First-principles data

With r2SCAN meta-GGA, we obtain for WAl in Cmcm a unit cell volume of 121.2 Å³ and a number of atoms in the cell of 8.
With DFT (PBE), we obtain for LiBaNbO₄ in Cc, #9 a volume of the unit cell of 471.5 Å³ and a number of formula units Z of 4.
With r2SCAN meta-GGA, we obtain for Pt₃Cu₄Be₁₆Ge in R3m, #160 a cell volume (hexagonal axes) of 678.2 Å³ and a number of atoms in the cell of 72.
With HSE06 hybrid DFT, we obtain for A15 Zr₃Au a unit cell volume of 166.9 Å³ and a number of formula units Z of 2.
Calculations on La₂CoInSn in P4/mmm, #123 with r2SCAN meta-GGA yield a cell volume V (5 atoms) of 135.0 Å³.
Calculations on CsAcS₂ in R3̄m, #166 with SevenNet-l3i5 (machine-learned potential) yield a cell volume V (hexagonal axes, 12 atoms) of 427.7 Å³ and a volume per atom of 35.64 Å³.
Calculations on CuSnBi in R3̄m, #166 with HSE06 hybrid DFT yield a unit cell volume (hexagonal axes, Z = 6) of 443.2 Å³.
With HSE06 hybrid DFT, we obtain for L10 MnAl (remark: doubtful) a conventional cell volume (Z = 1) of 30.46 Å³ and a volume per atom of 15.23 Å³.
With r2SCAN meta-GGA, we obtain for AlN a volume of the unit cell of 41.62 Å³, a number of formula units Z of 2 and a volume per atom of 10.40 Å³.
With r2SCAN+U, we obtain for CaMnFeO₄ in P6̄, #174 a conventional cell volume (Z = 3) of 228.7 Å³ and a volume per atom of 10.89 Å³.
With DFT-LDA, we obtain for PbTiO₃ in P4mm, #99 a cell volume V (5 atoms) of 60.21 Å³.
With r2SCAN+rVV10, we obtain for B2 ScAu a unit cell volume of 38.28 Å³ and a number of formula units Z of 1.
Calculations on Zn3WN4 in P-43m with r2SCAN meta-GGA yield a cell volume V (Z = 1) of 96.88 Å³ and a volume per atom of 12.11 Å³.
With r2SCANh, we obtain for FeSi-type OsSi in P213 a conventional cell volume of 106.6 Å³ and a number of formula units Z of 4.
Calculations on Ni₃Ti₂S₂ in R3̄m, #166 with DFT (PBE) yield a unit cell volume (hexagonal axes, 21 atoms) of 286.5 Å³.
Calculations on CuAu-ordered GaAlN₂ with r2SCAN meta-GGA yield a cell volume V of 44.30 Å³, a number of formula units Z of 1 and a volume per atom of 11.07 Å³.
With DFT (PBEsol), we obtain for NiPdSi2 in P4mm a cell volume (Z = 1) of 50.77 Å³.
With PET-OMAD-S (machine-learned potential), we obtain for Ba₂Au₃Si in Pmm2, #25 a cell volume (Z = 1) of 162.0 Å³.
Calculations on ReTcO₆ in P4/mmm, #123 with optB88-vdW yield a conventional cell volume of 107.7 Å³ and a number of atoms in the cell of 8.
With Stillinger-Weber (force field), we obtain for Zn₄Hg₃Se₃Te₄ in R3m, #160 a unit-cell volume (hexagonal axes) of 1164 Å³, a number of atoms in the cell of 42 and a volume per atom of 27.72 Å³.
With MS1, we obtain for MgCuGa in P-62m a unit cell volume of 142.9 Å³ and a number of atoms in the cell of 9.
Calculations on CaHfAg₂Sn₄ in P4/mmm, #123 with PET-OMAD-S (machine-learned potential) yield a unit cell volume (8 atoms) of 174.0 Å³ and a volume per atom of 21.75 Å³.
With r2SCAN meta-GGA, we obtain for GeSe₂ in I4̄2d, #122 a volume of the unit cell (12 atoms) of 338.4 Å³.
With r2SCAN meta-GGA, we obtain for YTiSbO6 in Pna21 a unit cell volume (Z = 4) of 422.6 Å³ and a volume per atom of 11.74 Å³.
With r2SCAN meta-GGA, we obtain for Zr₃TiC₄ in R3̄m, #166 a unit cell volume (hexagonal axes) of 592.8 Å³, a number of formula units Z of 6 and a volume per atom of 12.35 Å³.
With r2SCAN+rVV10, we obtain for La₆As₃P₂Se in C2/m, #12 a conventional cell volume (24 atoms) of 686.2 Å³.
With r2SCAN meta-GGA, we obtain for SrCoSi in P4/nmm a cell volume (6 atoms) of 137.5 Å³.
With r2SCANh, we obtain for Nb2AsP in Cm a unit cell volume (16 atoms) of 265.8 Å³.
With TPSS, we obtain for delta-WN in P-6m2 a cell volume V of 20.75 Å³, a number of atoms in the cell of 2 and a volume per atom of 10.37 Å³.
With DFT (PBE), we obtain for Y₂Si₃N₄O₃ melilite a volume of the conventional unit cell (Z = 2) of 288.3 Å³ and a volume per atom of 12.01 Å³.
With r2SCAN meta-GGA, we obtain for Cs₂Au₂TiS₄ in C222, #21 a volume of the unit cell (18 atoms) of 494.3 Å³ and a volume per atom of 27.46 Å³.
With DFT (PBEsol), we obtain for Pd₆Ag₃AuSn₂ in Cm, #8 a conventional cell volume of 386.1 Å³ and a number of atoms in the cell of 24.